{"compound": "Sr2MgCd3In2Sn2", "space_group": "C2", "method": "PBEsol", "unit cell volume [Å³]": 536.3, "number of formula units Z": 2}
{"compound": "Ca3Y2MoO9", "space_group": "P-3m1, trigonal", "method": "PBEsol", "unit cell volume [Å³]": 216.5, "number of formula units Z": 1}
{"compound": "Cs2GdAu7", "space_group": "Cmcm, orthorhombic", "method": "PBE+U", "unit cell volume (Z = 4) [Å³]": 1139, "volume per atom [Å³]": 28.47}
{"compound": "Ag2Zn2In2TeSe5", "space_group": "P1, triclinic", "method": "r2SCAN", "unit cell volume [Å³]": 325.8, "number of formula units Z": 1, "volume per atom [Å³]": 27.15}
{"compound": "AgCuAl3", "space_group": "P3m1, trigonal", "method": "PBEsol", "unit cell volume (5 atoms) [Å³]": 80.02}
{"compound": "In3GaN4", "space_group": "R3m, rhombohedral", "method": "MACE-MPA-0 (machine-learned potential)", "unit cell volume (hexagonal axes) [Å³]": 361.4, "number of formula units Z": 3}
{"compound": "cesium tetrafluoroaluminate", "space_group": "P4/mbm, tetragonal", "method": "r2SCAN+rVV10", "unit cell volume [Å³]": 175.9, "number of formula units Z": 2, "volume per atom [Å³]": 14.66}
{"compound": "Sr2TiFeO6", "space_group": "Fm-3m, cubic", "method": "PBEsol", "unit cell volume [Å³]": 442.4, "number of atoms in the cell": 40}
{"compound": "Ca2NiIn", "space_group": "P4/mmm, tetragonal", "method": "PBEsol", "unit cell volume (Z = 1) [Å³]": 91.95, "volume per atom [Å³]": 22.99}
{"compound": "PdTiTa2(PO4)6", "space_group": "R3", "method": "r2SCANh", "unit cell volume (hexagonal axes) [Å³]": 1362, "number of formula units Z": 3}
{"compound": "PtS2Cl6", "space_group": "P-1, triclinic", "method": "rVV10", "unit cell volume (9 atoms) [Å³]": 226.4}
{"compound": "BaCaHf2O6", "space_group": "I-42m", "method": "SevenNet-0 (machine-learned potential)", "unit cell volume (20 atoms) [Å³]": 279.2}
{"compound": "Sn2GeSi", "space_group": "R3m, rhombohedral", "method": "PBEsol", "unit cell volume (hexagonal axes, 12 atoms) [Å³]": 332.1}
{"compound": "SnGeSe3", "space_group": "R-3, rhombohedral", "method": "PBEsol", "unit cell volume (hexagonal axes) [Å³]": 733.1, "number of formula units Z": 6}
{"compound": "Li4Ba3Sn8", "space_group": "C2/m, monoclinic", "method": "r2SCAN+rVV10", "unit cell volume [Å³]": 839.7, "number of formula units Z": 2}
{"compound": "sodium triselenide", "space_group": "Cmc21, orthorhombic", "method": "PBEsol", "unit cell volume [Å³]": 473.1, "number of formula units Z": 4}